{"compound": "Ti-Au compound TiAu5", "space_group": "Cmmm", "system": "at a pressure of 5 GPa", "method": "CHGNet 0.3.0 (machine-learned potential)", "frequency of the lowest Γ-point optical mode (negative values denote imaginary frequencies) [cm^-1]": 42.42}
{"compound": "rhombohedral KNbO3", "space_group": "R3m", "system": "uniaxially strained by +0.5% along [1-100]", "method": "PET-OMAD-S+D3(BJ) (machine-learned potential)", "remark": "doubtful: the cells may differ in a second way, such as a distortion that only some of them made, so their differences needn't come from the stated change", "strain energy [meV atom⁻¹]": -0.266, "uniaxial stress (tension positive) [GPa]": 0.274}
{"compound": "InGa7Te3Se5", "space_group": "P3m1", "system": "+3% biaxial strain in the (0001) plane", "method": "HSE06+D3", "V/N [A^3/atom]": 28.9}
{"compound": "C12H10N4O3", "space_group": "P-1", "method": "r2SCAN+rVV10", "electron density-of-states effective mass [m_0]": 3.9, "electron effective density of states (Nc) at 300 K [cm^-3]": 1.9e+20, "energy separation between the two lowest conduction bands [eV]": 0.25, "valence-band hole effective mass [m_0]": 5.7, "effective hole mass for density of states calculations [m_0]": 7.5, "valence-band effective DOS at 300 K [cm^-3]": 5.1e+20}
{"compound": "CsCr5S8 (cesium chromium sulfide)", "space_group": "C2/m", "method": "r2SCAN and HSE06", "band center of the strongest IR absorption [cm^-1]": 331, "integrated molar absorption coefficient of the strongest IR band [km/mol]": 951, "IR intensity summed over all modes [km/mol]": 4584, "highest infrared-active longitudinal optical mode frequency [cm^-1]": 388}
{"compound": "Sc-Ag-Zn compound ScAg5Zn6", "space_group": "Immm", "method": "r2SCAN meta-GGA", "modulus of rigidity [GPa]": 24.8, "Young's modulus E [GPa]": 68.5, "Poisson ratio": 0.38, "ρ [g/cm³]": 8.44, "bulk modulus [GPa]": 97.0, "elastic anisotropy index Aᵁ": 3.1}
{"compound": "(0001) Ba2H3I surface", "space_group": "P-3m1", "system": "top layer half a layer of I, then Ba, from the bulk band edges", "method": "HSE06 hybrid DFT", "surface ionisation energy [eV]": 5.59}
{"compound": "SrYNi2As2 (strontium yttrium nickel arsenide)", "space_group": "P-3m1", "method": "r2SCAN meta-GGA", "ε2 at 3 eV excluding the intraband (Drude) term": 5.2, "ε2 at 5 eV excluding the intraband (Drude) term": 6.7}
{"compound": "La2Fe3CoAs2N2", "space_group": "Cm", "method": "DFT (PBEsol)", "density of states within about 0.4 eV of the Fermi energy [states/eV per atom]": 0.820, "largest local magnetic moment (spin contribution) [μB]": 0.120, "formation energy referenced to the Cmcm phases of LaCo2AsN and LaFe2AsN [meV atom⁻¹]": 1.743}
{"compound": "Ta-Mo-Ga compound TaMoGa", "space_group": "I4mm", "method": "r2SCAN meta-GGA", "formation enthalpy [eV per atom]": -0.21}
{"compound": "NaSc(HPO4)2", "space_group": "Cc", "method": "r2SCAN meta-GGA", "ρ [g/cm³]": 2.66}
{"compound": "Th2N2Te", "space_group": "I4/mmm", "method": "r2SCAN meta-GGA", "modulus of rigidity [GPa]": 41.3, "Young's modulus E [GPa]": 106, "Poisson ratio": 0.29, "ρ [g/cm³]": 9.28, "bulk modulus [GPa]": 81.0, "elastic anisotropy index Aᵁ": 2.7, "measured": "density 9.44 g/cm³ (U2N2Sb type, X-ray density, X-ray diffraction)"}
{"compound": "cubic GaP(110) on an α-SrTa2O6(100) substrate", "method": "r2SCAN+rVV10", "ideal work of separation (W_sep) [J/m^2]": 1.06, "shortest distance across the interface [angstrom]": 2.02, "interfacial dipole [eV]": 2.14}
{"compound": "Pt-Ag-Au compound PtAgAu2", "space_group": "Cm", "method": "r2SCAN meta-GGA", "formation enthalpy [eV per atom]": -0.03}
{"compound": "La2IrPd", "space_group": "P4/mmm", "system": "(110) surface, 7.6 Å film", "method": "r2SCAN+SOC", "remark": "doubtful: it includes the strain energy of another functional's geometry", "surface energy per unit area [J/m^2]": 0.89}
{"compound": "InGa5TlSb7", "space_group": "R3m", "method": "PET-OMat-S+D3(BJ) (machine-learned potential)", "frequency of the lowest Γ-point optical mode (negative values denote imaginary frequencies) [cm^-1]": 16.19}
{"compound": "HfFeNiSi2", "space_group": "I-4m2", "method": "PET-OMat-S (machine-learned potential)", "frequency of the lowest Γ-point optical mode (negative values denote imaginary frequencies) [cm^-1]": 125.1}
{"compound": "Pd3P2S8", "space_group": "P-3m1", "system": "As on S's site, site 6i at 0.18 0.82 0.19", "method": "r2SCAN+rVV10 with HSE06 band edges", "ZPL energy for electron capture by the 0 charge state [eV]": 1.48, "E_rel (e⁻ capture at q = 0) [eV]": 0.33, "average phonon energy ⟨ħω⟩ for electron trapping at a defect of charge 0 [meV]": 19, "lower bound on the Huang–Rhys factor S for electron capture in charge state 0": 17.3, "classical barrier for nonradiative electron capture in the 0 charge state [eV]": 0.98, "emission peak energy for radiative electron capture in charge state 0 [eV]": 1.15}
{"compound": "Mn-Co compound MnCo", "space_group": "Cmme", "method": "r2SCAN meta-GGA", "ρ [g/cm³]": 7.73}
{"compound": "BaAuO2 (barium gold oxide)", "space_group": "C2/m", "method": "r2SCAN meta-GGA", "energy separation ΔE to the next valence band [eV]": 0.26}
{"compound": "Ca5ZnO6", "space_group": "C2/m", "system": "F on O's site, site 8j at 0.24 0.34 0.75, in the growth that favours it most", "method": "r2SCAN with HSE06 band edges", "defect formation energy with EF halfway between the VBM and CBM [eV]": -0.04}
{"compound": "NaAgReCl6 (sodium silver rhenium chloride)", "space_group": "P-31c", "method": "r2SCAN+rVV10", "Na-site Vzz [×10²¹ V/m²]": 0.29, "asymmetry parameter of the electric field gradient at Na": 0.01, "abs(CQ) for Na [MHz]": 0.720, "max. NQR freq. (Na) [MHz]": 0.360, "Ag-site Vzz [×10²¹ V/m²]": -0.116, "asymmetry parameter of the electric field gradient at Ag": 0.41}
{"compound": "CaAg2Cu4", "space_group": "I4/mmm", "method": "r2SCAN+D4", "remark": "doubtful: it includes the strain energy of another functional's geometry", "formation enthalpy [eV per atom]": 0.04}
{"compound": "Mn3Cr3Ti2O16 (manganese chromium titanium oxide)", "space_group": "P1", "method": "r2SCAN+U", "V/N [A^3/atom]": 10.6}
{"compound": "Zr-Pd-Sn compound ZrPd5Sn", "space_group": "P4/mmm", "method": "r2SCAN meta-GGA", "N_4d(EF) of Zr in states/(eV·Zr atom)": 0.31, "N_4d(EF) of Pd in states/(eV·Pd atom)": 0.12, "N_5s(EF) of Sn in states/(eV·Sn atom)": 0.11, "N_5p(EF) of Sn in states/(eV·Sn atom)": 0.46}
{"compound": "α-quartz SiO2", "space_group": "P3_221", "system": "interstitial Cu", "method": "r2SCAN meta-GGA", "remark": "the host may rearrange around Cu_i(-1)", "metastable trap level Et − Ev (0/−) [eV]": 4.44}
{"compound": "La2WO6 (lanthanum tungsten oxide)", "space_group": "Pmn2_1", "system": "(010) surface plane", "method": "r2SCAN meta-GGA", "surface energy per unit area [J/m^2]": 0.65}
{"compound": "Rb2NaMgF6 (rubidium sodium magnesium fluoride)", "space_group": "Fm-3m", "method": "r2SCAN meta-GGA", "formation enthalpy [eV per atom]": -2.93}
{"compound": "Ba2ZrNbO6", "space_group": "R3", "method": "r2SCAN meta-GGA", "modulus of rigidity [GPa]": 45, "Young's modulus E [GPa]": 121}
{"compound": "NbFe4Ni15", "space_group": "P4/mmm", "method": "r2SCAN meta-GGA", "N(EF) [per eV per atom]": 0.57}
{"compound": "Ag4MnCl6F", "space_group": "F-43m", "method": "r2SCAN+U+rVV10", "N_4d(EF) of Ag in states/(eV·Ag atom)": 0.35, "N_3d(EF) of Mn in states/(eV·Mn atom)": 0.66, "N_3p(EF) of Cl in states/(eV·Cl atom)": 0.39, "N_2p(EF) of F in states/(eV·F atom)": 0.049}
{"compound": "Sc4GeTe3", "space_group": "Cmmm", "method": "PBEsol + spin-orbit coupling", "ρ (I ∥ a) at 300 K [uOhm cm]": 35, "electrical resistivity along the b axis at 300 K [uOhm cm]": 33, "resistivity ρc at T = 300 K [uOhm cm]": 28}